DFT results

DFT-r2SCAN gives Li₂CsSb (space group Pmmn) a volume of the unit cell (Z = 2) of 256.3 Å³.
LC-ωPBE predicts that In₆Sr₄O₁₂Te (space group I4̄3m) has a volume of the unit cell (Z = 2) of 1061 Å³.
DFT-r2SCAN predicts that SrRhPt (space group Imma) has a volume of the unit cell of 232.1 Å³ and a number of formula units Z of 4.
r2SCANh gives Ti₄Ca₃BaO₁₂ (space group P4/mmm) a volume of the unit cell of 233.4 Å³ and a number of formula units Z of 1.
DFT-r2SCAN gives RhHgTeO₆ (space group C2/c) a volume of the unit cell (36 atoms) of 461.9 Å³ and a volume per atom of 12.83 Å³.
DFT-r2SCAN gives MgCa₃S₄ (space group P4/mmm) a volume of the unit cell of 174.9 Å³ and a number of atoms in the cell of 8.
HISS predicts that Cd₄K₂Cs₂AsP₃ (space group Cm) has a volume of the unit cell of 738.0 Å³, a number of formula units Z of 2 and a volume per atom of 30.75 Å³.
PET-MAD-S 1.6 (machine-learned potential) gives Al₃In₂P₄Sb (space group R3m) a volume of the unit cell (hexagonal axes) of 727.8 Å³ and a number of formula units Z of 3.
r2SCAN+rVV10 predicts that InSbSe (space group Pm) has a volume of the unit cell (6 atoms) of 200.3 Å³.
r2SCAN+rVV10 predicts that AgHI₂ (space group Pccm) has a volume of the unit cell (Z = 2) of 239.3 Å³.
SevenNet-l3i5 (machine-learned potential) gives CdPt2Al (space group P4/mmm) a volume of the unit cell (Z = 1) of 64.33 Å³ and a volume per atom of 16.08 Å³.
SevenNet-0 (machine-learned potential) predicts that NbRuCo2 (space group I4/mmm) (remark: doubtful: it relaxed to a cell whose proportions differ from the given one's by over 8%) has a volume of the unit cell (8 atoms) of 103.7 Å³.
DFT-PBE predicts that cubic BaF2 (space group Fm-3m) has a volume of the unit cell (Z = 4) of 247.8 Å³.
HSE12 gives PtIrCaSi₂ (space group I4̄m2) a volume of the unit cell (10 atoms) of 165.7 Å³ and a volume per atom of 16.57 Å³.
PET-OMAD-S (machine-learned potential) predicts that C15 Al₂Ca (space group Fd3̄m) has a volume of the unit cell (Z = 8) of 501.6 Å³.
PBE+U gives BaH₂ (space group Fm3̄m) a volume of the unit cell (Z = 4) of 257.0 Å³ and a volume per atom of 21.42 Å³.
BEEF-vdW gives Ir₂S₃ (space group Pbcn) a volume of the unit cell of 324.2 Å³, a number of formula units Z of 4 and a volume per atom of 16.21 Å³.
DFT-r2SCAN predicts that Ta₂LuLaO₈ (space group P2) has a volume of the unit cell of 155.1 Å³ and a number of formula units Z of 1.
DFT-PBEsol gives U3Si2C2 (space group I4/mmm) a volume of the unit cell (Z = 2) of 214.9 Å³ and a volume per atom of 15.35 Å³.
PET-MAD-S 1.6 (machine-learned potential) gives Al₂VTi₃N₂ (space group P3m1) a volume of the unit cell of 101.7 Å³ and a number of atoms in the cell of 8.
PET-OMAD-S (machine-learned potential) gives Sr2RuGa (space group R3m) a volume of the unit cell (hexagonal axes, 12 atoms) of 386.7 Å³.
DFT-r2SCAN gives Tc2Co (space group Cmcm) a volume of the unit cell (Z = 4) of 157.3 Å³.
DFT (LDA) predicts that PuAsTe (space group P4/nmm) has a volume of the unit cell (Z = 2) of 139.6 Å³.
DFT-r2SCAN predicts that Li₃NaRb₂Cs₂S₄ (space group Fmm2) has a volume of the unit cell of 1251 Å³, a number of formula units Z of 4 and a volume per atom of 26.06 Å³.